Task: estimate the DFT-PBEsol result for ordered Mg₀.₄Zn₀.₆S₀.₆Te₀.₄ [R3m].
Answer: average electron effective mass 0.18 m0

Task: estimate the EAM (force field) result for D019 MoCo₃ [P6₃/mmc].
Answer: frequency of the lowest Γ-point optical mode (negative values denote imaginary frequencies) -85.06 cm⁻¹

Q: What does r2SCAN+rVV10 give for the (11-1) surface of C2 Cu1 F12 Fe2 Ge1 O4 [C2/c] (remark: may be polar)?
A: The surface energy σ is 0.62 J m-2.

Task: estimate the HSE06 + spin-orbit coupling result for electrons in Ag2 Cu2 S4 Ti1 [I-42m].
Answer: S at carrier concentration 1e+18 cm⁻³ and T = 300 K -618 μV K⁻¹, S at carrier concentration 1e+19 cm⁻³ and T = 300 K -420 μV K⁻¹, S at carrier concentration 1e+20 cm⁻³ and T = 300 K -229 μV K⁻¹ and S at carrier concentration 1e+21 cm⁻³ and T = 300 K -84 μV K⁻¹

Task: estimate the r2SCAN+rVV10 result for Bi6 La1 Se2 [P-3m1].
Answer: E_form -0.63 eV per atom

Task: estimate the r2SCAN+rVV10 result for Pb2BiAuTe2S3 [Pmmn].
Answer: phonon contribution to the Helmholtz free energy (T = 50 K) 20 meV/atom, phonon contribution to the Helmholtz free energy (T = 100 K) 12 meV/atom, phonon contribution to the Helmholtz free energy (T = 200 K) -18 meV/atom, phonon contribution to the Helmholtz free energy (T = 298 K) -60 meV/atom, phonon contribution to the Helmholtz free energy (T = 600 K) -231 meV/atom and phonon contribution to the Helmholtz free energy (T = 1000 K) -517 meV/atom

Q: What does DFT (r2SCAN) give for LaTeO3F [P-1] (+1% uniaxial strain along [100])?
A: The frequency of the lowest Γ-point optical mode (negative values denote imaginary frequencies) is 36.87 cm⁻¹, the mean electronic dielectric constant ε_∞ is 3.048 and the isotropically averaged refractive index n(λ → ∞) is 1.746.

Q: What does hybrid DFT (HSE06) give for Sn-site In in cassiterite (stannic oxide)?
A: The total magnetic moment in charge state +1 is 2 Bohr magnetons, the total magnetic moment in charge state 0 is 1 Bohr magnetons and the total magnetic moment in charge state -1 is 0 Bohr magnetons.

Task: estimate the MACE-MPA-0 (machine-learned potential) result for monoclinic indium germanate.
Answer: E_form -1.79 eV per atom

Task: estimate the DFT (r2SCAN) result for O9 Ti1 V3 [C2/c].
Answer: total magnetic moment per atom 0.08 μB/atom

Q: What does r2SCAN+rVV10 give for Cu1 Mn1 Se1 Te2 Tl1 [P2₁/m]?
A: The ρλ figure of merit along the worst transport axis is 50.5 ×10⁻¹⁶ Ω m² and the spin polarization of the current is 59 %.

Q: What does r2SCAN+rVV10 give for Fm-3m PtSn2(110) on P-4m2 HgCdTe2(100) [zincblende (110)] (remark: this method failed a lab check: work of separation)?
A: The W_sep is 0.67 J m-2.

Task: estimate the r2SCAN+rVV10 result for Cr1 Se3 Tl3 [P2₁/m].
Answer: total magnetic moment per atom 0.00 μB/atom

Q: What does r2SCAN+rVV10 with HSE06 band edges give for Zn-site In in defect chalcopyrite zinc aluminum telluride (remark: further charges may be stable)?
A: The free-to-bound emission linewidth at 300 K (hole capture in charge state -1) is 0.42 eV.

Q: What does DFT (r2SCAN) give for Au6 Pd1 Zn2 [C2/m]?
A: The ρλ figure of merit along the worst transport axis is 16.0 ×10⁻¹⁶ Ω m².

Q: What does r2SCAN + spin-orbit coupling give for Co3 Ni4 Zr2 [Fmmm]?
A: The Zr orbital moment for magnetization along the c axis is -0.005 Bohr magnetons, the Ni orbital moment for magnetization along the c axis is 0.011 Bohr magnetons and the Ni orbital magnetic moment (spin quantization axis along b) is 0.010 Bohr magnetons.